DFT results

compound  space group  case  theory  result
W₇Re₂B₄C₇  Pmm2, orthorhombic  Cu as a dilute alloying solute  r2SCAN meta-GGA  heat of solution of Cu 3.16 eV; heat of solution of Cu at saturation 3.16 eV; change of volume by one atom of Cu -0.2 Å³; excess of the heat at saturation over that from the element 0.00 eV
V₅B₆  Cmmm, orthorhombic  Cu as a dilute alloying solute  r2SCAN meta-GGA  heat of solution of Cu 1.97 eV; heat of solution of Cu at saturation 1.97 eV; change of volume by one atom of Cu 0.2 Å³
TaNbC  P2₁/m, monoclinic  Cu as a dilute alloying solute  r2SCAN meta-GGA  heat of solution of Cu 2.84 eV; heat of solution of Cu at saturation 2.84 eV; change of volume by one atom of Cu -3.4 Å³; excess of the heat at saturation over that from the element 0.00 eV
MnGe₂  I4/mcm, tetragonal  Cu as a dilute alloying solute  r2SCAN meta-GGA  heat of solution of Cu 0.12 eV; heat of solution of Cu at saturation 0.17 eV; change of volume by one atom of Cu 2.5 Å³
VB₃  C2/m, monoclinic  Cu as a dilute alloying solute  r2SCAN meta-GGA  heat of solution of Cu 2.39 eV; heat of solution of Cu at saturation 2.39 eV; change of volume by one atom of Cu 7.2 Å³; excess of the heat at saturation over that from the element 0.00 eV